Simulation summary

1. F$_{10}$SbTa [P$\bar{1}$], electron carriers: HSE06 with spin–orbit coupling thermopower S with 1e+18 carriers/cm³ at 900 K -661 μV/K, thermopower S with 1e+19 carriers/cm³ at 900 K -463 μV/K, thermopower S with 1e+20 carriers/cm³ at 900 K -268 μV/K, thermopower S with 1e+21 carriers/cm³ at 900 K -90 μV/K
2. Ti(SeO3)2 [P21/c], electrons: r2SCAN with spin–orbit coupling thermopower S with 1e+18 carriers/cm³ at 900 K -796 μV/K, thermopower S with 1e+19 carriers/cm³ at 900 K -598 μV/K, thermopower S with 1e+20 carriers/cm³ at 900 K -399 μV/K, thermopower S with 1e+21 carriers/cm³ at 900 K -201 μV/K
3. ZrMo2O8 [C2/m], holes: r2SCAN with spin–orbit coupling thermopower S with 1e+18 carriers/cm³ at 900 K 830 μV/K, thermopower S with 1e+19 carriers/cm³ at 900 K 632 μV/K, thermopower S with 1e+20 carriers/cm³ at 900 K 434 μV/K, thermopower S with 1e+21 carriers/cm³ at 900 K 240 μV/K
4. Ba4Bi2O [I4mm], holes: r2SCAN with spin–orbit coupling (remark: The undoped crystal's own electrons and holes change the coefficient by 10 μV/K or more up to 10¹⁸ per cm³ at 600 K and up to 10¹⁹ at 900 K, and the second set's often at heavier doping and lower temperature too. Those values hang on the gap, and on giving electrons and holes the same relaxation time. r2SCAN usually makes a gap too narrow. HSE06 gives these bands a gap of 0.49 eV) thermopower S with 1e+18 carriers/cm³ at 900 K 93 μV/K, thermopower S with 1e+19 carriers/cm³ at 900 K 253 μV/K, thermopower S with 1e+20 carriers/cm³ at 900 K 128 μV/K, thermopower S with 1e+21 carriers/cm³ at 900 K 67 μV/K
5. half-Heusler PdSbSc, electron carriers: r2SCAN with spin–orbit coupling (remark: The undoped crystal's own electrons and holes change the coefficient by 10 μV/K or more up to 10¹⁸ per cm³ at 300 K, up to 10¹⁹ at 600 K and up to 10²⁰ at 900 K, and the second set's often at heavier doping and lower temperature too. Those values, of which some even have their sign reversed, hang on the gap, and on giving electrons and holes the same relaxation time. HSE06 gives these bands a gap of 0.40 eV) thermopower S with 1e+18 carriers/cm³ at 900 K 37 μV/K, thermopower S with 1e+19 carriers/cm³ at 900 K 1 μV/K, thermopower S with 1e+20 carriers/cm³ at 900 K -228 μV/K, thermopower S with 1e+21 carriers/cm³ at 900 K -157 μV/K
6. Ca$_{2}$SrTe$_{3}$ [P$\bar{3}$m1], electron carriers: HSE06 with spin–orbit coupling thermopower S with 1e+18 carriers/cm³ at 900 K -621 μV/K, thermopower S with 1e+19 carriers/cm³ at 900 K -424 μV/K, thermopower S with 1e+20 carriers/cm³ at 900 K -232 μV/K, thermopower S with 1e+21 carriers/cm³ at 900 K -78 μV/K
7. CHoRh$_{3}$ [Pm$\bar{3}$m], p-type transport: hybrid DFT (HSE06) thermopower S with 1e+18 carriers/cm³ at 900 K 37 μV/K, thermopower S with 1e+19 carriers/cm³ at 900 K 37 μV/K, thermopower S with 1e+20 carriers/cm³ at 900 K 46 μV/K, thermopower S with 1e+21 carriers/cm³ at 900 K 117 μV/K
8. ordered Mg$_{0.5}$Zn$_{0.5}$O [R$\bar{3}$m], electron carriers: HSE06 with spin–orbit coupling thermopower S with 1e+18 carriers/cm³ at 900 K -483 μV/K, thermopower S with 1e+19 carriers/cm³ at 900 K -288 μV/K, thermopower S with 1e+20 carriers/cm³ at 900 K -117 μV/K
9. theta-TaN [P-6m2], holes: HSE06 with spin–orbit coupling thermopower S with 1e+18 carriers/cm³ at 900 K 52 μV/K, thermopower S with 1e+19 carriers/cm³ at 900 K 61 μV/K, thermopower S with 1e+20 carriers/cm³ at 900 K 94 μV/K
10. B$_{2}$CaO$_{8}$Si$_{2}$ [P$\bar{1}$], p-type transport: HSE06 with spin–orbit coupling thermopower S with 1e+18 carriers/cm³ at 900 K 752 μV/K, thermopower S with 1e+19 carriers/cm³ at 900 K 553 μV/K, thermopower S with 1e+20 carriers/cm³ at 900 K 355 μV/K, thermopower S with 1e+21 carriers/cm³ at 900 K 160 μV/K
11. AsAuCa [P6$_{3}$/mmc], p-type transport: r2SCAN with spin–orbit coupling (remark: The undoped crystal's own electrons and holes change the coefficient by 10 μV/K or more up to 10²⁰ per cm³ at 300 K, up to 10²⁰ at 600 K and up to 10²⁰ at 900 K, and the second set's often at heavier doping and lower temperature too. Those values hang on the overlap, and on giving electrons and holes the same relaxation time. r2SCAN can close a real gap) thermopower S with 1e+18 carriers/cm³ at 900 K 6 μV/K, thermopower S with 1e+19 carriers/cm³ at 900 K 8 μV/K, thermopower S with 1e+20 carriers/cm³ at 900 K 24 μV/K, thermopower S with 1e+21 carriers/cm³ at 900 K 44 μV/K
12. GeTeZr [P4/nmm], electron carriers: HSE06 with spin–orbit coupling thermopower S with 1e+21 carriers/cm³ at 900 K 3 μV/K